Calculated properties

At the r²SCAN level, an I dopant on a Cl site (I_Cl) in MnRb2Cl6 in Fm-3m (1 in 24) shows a unit-cell edge length a of 9.993 Å, an average nearest-neighbor distance at the doped site of 2.671 Å and a volume change per atom of 2.713 %.